First-principles data

Q: What does r²SCAN give for MnAu4Zn7 (P-1)?
A: The V$_{zz}$ at the Mn nucleus is 3.38 ×10²¹ V/m², the magnitude of the Mn quadrupole coupling constant is 27.0 MHz and the frequency of the uppermost Mn NQR line is 8.00 MHz.

Task: estimate the r²SCAN result for NiPdGa$_2$ (P2$_1$, no. 4).
Answer: V$_{zz}$ at the Ni nucleus 0.57 ×10²¹ V/m², Ni quadrupolar asymmetry parameter η$_Q$ 0.75, magnitude of the Ni quadrupole coupling constant 2.25 MHz, frequency of the uppermost Ni NQR line 1.23 MHz, V$_{zz}$ at the Pd nucleus 1.01 ×10²¹ V/m² and Pd quadrupolar asymmetry parameter η$_Q$ 0.82

Task: estimate the r²SCAN+rVV10 result for SbAsSe$_3$ (Pnma, no. 62).
Answer: V$_{zz}$ at the Sb nucleus -17.8 ×10²¹ V/m², Sb quadrupolar asymmetry parameter η$_Q$ 0.19, magnitude of the Sb quadrupole coupling constant 234 MHz, frequency of the uppermost Sb NQR line 69.6 MHz, V$_{zz}$ at the As nucleus -1.76 ×10²¹ V/m² and As quadrupolar asymmetry parameter η$_Q$ 0.05

Task: estimate the r²SCAN+rVV10 result for LiSrAlSb2 (P3m1).
Answer: V$_{zz}$ at the Li nucleus 0.083 ×10²¹ V/m², Li quadrupolar asymmetry parameter η$_Q$ 0.00, magnitude of the Li quadrupole coupling constant 0.081 MHz, frequency of the uppermost Li NQR line 0.040 MHz, V$_{zz}$ at the Sr nucleus -0.26 ×10²¹ V/m² and Sr quadrupolar asymmetry parameter η$_Q$ 0.00

Task: estimate the r²SCAN result for Au$_2$AgGa (P2$_1$/c, no. 14).
Answer: V$_{zz}$ at the Ag nucleus 1.32 ×10²¹ V/m², Ag quadrupolar asymmetry parameter η$_Q$ 0.94, V$_{zz}$ at the Ga nucleus 5.89 ×10²¹ V/m², Ga quadrupolar asymmetry parameter η$_Q$ 0.32, magnitude of the Ga quadrupole coupling constant 24.3 MHz and frequency of the uppermost Ga NQR line 12.4 MHz

Task: estimate the r²SCAN result for In2O(AsO4) (P-1).
Answer: V$_{zz}$ at the As nucleus 2.57 ×10²¹ V/m², As quadrupolar asymmetry parameter η$_Q$ 0.74, magnitude of the As quadrupole coupling constant 19.3 MHz and frequency of the uppermost As NQR line 10.5 MHz

Task: estimate the r²SCAN+U result for BaCuAs2O7 (P21/c).
Answer: V$_{zz}$ at the Ba nucleus -6.21 ×10²¹ V/m², Ba quadrupolar asymmetry parameter η$_Q$ 0.97, magnitude of the Ba quadrupole coupling constant 35.4 MHz, frequency of the uppermost Ba NQR line 20.3 MHz, V$_{zz}$ at the Cu nucleus -15.5 ×10²¹ V/m² and Cu quadrupolar asymmetry parameter η$_Q$ 0.07

Task: estimate the r²SCAN+rVV10 result for C13H15Cl2NO (P21).
Answer: V$_{zz}$ at the O nucleus -14.2 ×10²¹ V/m², O quadrupolar asymmetry parameter η$_Q$ 0.40, magnitude of the O quadrupole coupling constant 8.81 MHz, frequency of the uppermost O NQR line 2.57 MHz, V$_{zz}$ at the N nucleus -6.89 ×10²¹ V/m² and N quadrupolar asymmetry parameter η$_Q$ 0.27

Q: What does r²SCAN give for VCrRh (P4/nmm, no. 129)?
A: The V$_{zz}$ at the V nucleus is 0.86 ×10²¹ V/m², the V quadrupolar asymmetry parameter η$_Q$ is 0.00, the magnitude of the V quadrupole coupling constant is 1.08 MHz, the frequency of the uppermost V NQR line is 0.231 MHz, the V$_{zz}$ at the Cr nucleus is 0.83 ×10²¹ V/m² and the Cr quadrupolar asymmetry parameter η$_Q$ is 0.00.

Task: estimate the r²SCAN+U result for Rb$_2$MgNiF$_6$ (P4/mmm, no. 123).
Answer: V$_{zz}$ at the Rb nucleus -0.083 ×10²¹ V/m², Rb quadrupolar asymmetry parameter η$_Q$ 0.55, magnitude of the Rb quadrupole coupling constant 0.267 MHz, frequency of the uppermost Rb NQR line 0.140 MHz, V$_{zz}$ at the Mg nucleus 0.026 ×10²¹ V/m² and Mg quadrupolar asymmetry parameter η$_Q$ 0.00

Q: What does r²SCAN+rVV10 give for Y$_7$RuBr$_{12}$ (R$\bar{3}$, no. 148)?
A: The V$_{zz}$ at the Ru nucleus is -2.13 ×10²¹ V/m², the Ru quadrupolar asymmetry parameter η$_Q$ is 0.00, the magnitude of the Ru quadrupole coupling constant is 23.7 MHz and the frequency of the uppermost Ru NQR line is 7.11 MHz.

Q: What does r²SCAN give for La$_8$Ag$_2$In (C2/m, no. 12)?
A: The V$_{zz}$ at the Ag nucleus is 2.69 ×10²¹ V/m², the Ag quadrupolar asymmetry parameter η$_Q$ is 0.20, the V$_{zz}$ at the In nucleus is -4.71 ×10²¹ V/m², the In quadrupolar asymmetry parameter η$_Q$ is 0.04, the magnitude of the In quadrupole coupling constant is 87.9 MHz and the frequency of the uppermost In NQR line is 14.6 MHz.